First-principles data

* Rh on AlSb(001): r2SCAN meta-GGA specific interface energy γ_i -1.78 J m⁻²